DFT results

formula, space group, theory, result
Pb3Mn5V2O16, P-3m1, r2SCAN+U, mean Bader basin volume V_Bader of Pb 20.4 Å3; mean Bader basin volume V_Bader of Mn 7.8 Å3; mean Bader basin volume V_Bader of V 7.3 Å3; mean Bader basin volume V_Bader of O 13.1 Å3
trigonal CaSn(PO₄)₂, P-3, DFT (r2SCAN), mean Bader basin volume V_Bader of Ca 13.2 Å3; mean Bader basin volume V_Bader of Sn 9.4 Å3; mean Bader basin volume V_Bader of P 2.7 Å3; mean Bader basin volume V_Bader of O 14.7 Å3
half-Heusler NbIrSn, -, DFT (r2SCAN), mean Bader basin volume V_Bader of Nb 15.1 Å3; mean Bader basin volume V_Bader of Ir 24.6 Å3; mean Bader basin volume V_Bader of Sn 20.0 Å3
monoclinic AgBi₂NbO₆, P2₁/c, DFT (r2SCAN), mean Bader basin volume V_Bader of Ag 19.7 Å3; mean Bader basin volume V_Bader of Bi 18.4 Å3; mean Bader basin volume V_Bader of Nb 9.0 Å3; mean Bader basin volume V_Bader of O 13.6 Å3
monoclinic Na₂MgMnF₆, P2₁/c, r2SCAN+U, mean Bader basin volume V_Bader of Na 8.2 Å3; mean Bader basin volume V_Bader of Mg 4.4 Å3; mean Bader basin volume V_Bader of Mn 9.8 Å3; mean Bader basin volume V_Bader of F 14.7 Å3
triclinic La₁₃Zn₂, P-1, DFT (r2SCAN), mean Bader basin volume V_Bader of La 35.4 Å3; mean Bader basin volume V_Bader of Zn 31.2 Å3
Fe7O4(PO4)4, P-1, r2SCAN+U, mean Bader basin volume V_Bader of Fe 8.0 Å3; mean Bader basin volume V_Bader of P 2.7 Å3; mean Bader basin volume V_Bader of O 14.3 Å3
monoclinic Ag₃SnAs₇, P2₁/m, DFT (r2SCAN), mean Bader basin volume V_Bader of Ag 21.6 Å3; mean Bader basin volume V_Bader of Sn 22.6 Å3; mean Bader basin volume V_Bader of As 24.2 Å3
trigonal NaSrHoBr₆, P-31c, r2SCAN+rVV10, mean Bader basin volume V_Bader of Na 10.1 Å3; mean Bader basin volume V_Bader of Sr 19.4 Å3; mean Bader basin volume V_Bader of Ho 15.4 Å3; mean Bader basin volume V_Bader of Br 41.7 Å3
LaSc4S6, Cmcm, DFT (r2SCAN), mean Bader basin volume V_Bader of La 20.2 Å3; mean Bader basin volume V_Bader of Sc 10.7 Å3; mean Bader basin volume V_Bader of S 26.0 Å3
Mn4AuZnN2, Amm2, DFT (r2SCAN), mean Bader basin volume V_Bader of Mn 10.4 Å3; mean Bader basin volume V_Bader of Au 20.2 Å3; mean Bader basin volume V_Bader of Zn 16.4 Å3; mean Bader basin volume V_Bader of N 10.3 Å3
triclinic C₂₈H₂₆Cl₆N₄Pt, P-1, r2SCAN+rVV10, mean Bader basin volume V_Bader of N 14.4 Å3; mean Bader basin volume V_Bader of H 6.1 Å3; mean Bader basin volume V_Bader of Pt 14.2 Å3; mean Bader basin volume V_Bader of C 10.0 Å3; mean Bader basin volume V_Bader of Cl 29.5 Å3